With AM05, we obtain for BaNbRhAs2 (I-4m2) a cell volume of 219.7 Å³ and a number of formula units Z of 2. Calculations on tetragonal BaMgAsBr (P4/nmm, #129) with DFT (PBEsol) yield a cell volume (Z = 2) of 226.4 Å³. Calculations on orthorhombic CCl$_{2}$F$_{3}$I (Cmce, #64) with r2SCAN+rVV10 yield a cell volume of 1141 Å³ and a number of atoms in the cell of 56. Calculations on cubic MgCuAl$_{4}$O$_{8}$ (F-43m, #216) with MACE-MPA-0 (machine-learned potential) yield a cell volume (56 atoms) of 546.4 Å³. Calculations on monoclinic Mg$_{2}$SnGeO$_{6}$ (C2/m, #12) with SevenNet-0 (machine-learned potential) yield a cell volume of 207.6 Å³, a number of atoms in the cell of 20 and a volume per atom of 10.38 Å³. With DFT (r2SCAN), we obtain for orthorhombic Nb$_{6}$MoPd (Cmmm, #65) a cell volume of 276.4 Å³ and a number of formula units Z of 2. With PET-OMAD-S (machine-learned potential), we obtain for trigonal In$_{2}$AlP$_{3}$ (P3m1, #156) a cell volume (6 atoms) of 142.0 Å³. Calculations on KCu8Se2 (Cmmm) with DFT (PBEsol) yield a cell volume (Z = 2) of 336.8 Å³. With r2SCAN+D4, we obtain for rhombohedral SrCdS$_{2}$O$_{8}$ (R-3, #148) a cell volume (hexagonal axes, Z = 3) of 445.5 Å³. Calculations on cubic magnesium silicide with DFT (LDA) yield a cell volume (Z = 4) of 249.5 Å³. Calculations on orthorhombic CSi$_{2}$O$_{6}$ (C222, #21) with DFT (PBE) yield a cell volume (18 atoms) of 212.8 Å³. With r2SCAN+U, we obtain for tetragonal K$_{2}$MnPdF$_{6}$ (I4/mmm, #139) a cell volume (Z = 4) of 602.0 Å³. With DFT (r2SCAN), we obtain for half-Heusler LiMgBi (F-43m, #216) a cell volume (Z = 4) of 311.3 Å³. Calculations on scheelite-type YVO4 (I41/a) with DFT (r2SCAN) yield a cell volume of 283.2 Å³ and a number of formula units Z of 4. With DFT (PBEsol), we obtain for Al6N5As (R3) a cell volume (hexagonal axes) of 433.3 Å³ and a number of formula units Z of 3. Calculations on cubic RhAl$_{2}$ (Fm-3m, #225) with PET-MAD-S 1.6 (machine-learned potential) yield a cell volume (12 atoms) of 200.3 Å³. Calculations on rhombohedral CsClF$_{6}$ (R-3, #148) with vdW-DF3-opt1 yield a cell volume (hexagonal axes) of 392.7 Å³ and a number of formula units Z of 3. Calculations on orthorhombic LiMnCl$_{4}$ (P2$_{1}$2$_{1}$2, #18) with r2SCAN+U yield a cell volume of 260.3 Å³ and a number of formula units Z of 2. Calculations on rhombohedral LaBiAl$_{2}$O$_{6}$ (R32, #155) with DFT (PBEsol) yield a cell volume (hexagonal axes) of 322.9 Å³, a number of atoms in the cell of 30 and a volume per atom of 10.76 Å³. Calculations on hexagonal SrHf$_{3}$N$_{4}$ (P6$_{3}$/mmc, #194) with DFT (PBEsol) yield a cell volume of 200.8 Å³, a number of formula units Z of 2 and a volume per atom of 12.55 Å³. With DFT (PBE), we obtain for Pd2AgLi (Fm-3m) a cell volume of 248.7 Å³ and a number of atoms in the cell of 16. Calculations on rhombohedral SrPbCl$_{4}$ (R-3m, #166) with DFT (LDA) yield a cell volume (hexagonal axes) of 480.0 Å³ and a number of atoms in the cell of 18. Calculations on monoclinic AuCu$_{3}$Sn$_{4}$ (P2/m, #10) with SevenNet-0 (machine-learned potential) yield a cell volume (Z = 1) of 163.0 Å³. With DFT (r2SCAN), we obtain for orthorhombic VMnAs$_{2}$ (Pmc2$_{1}$, #26) a cell volume (Z = 2) of 132.1 Å³.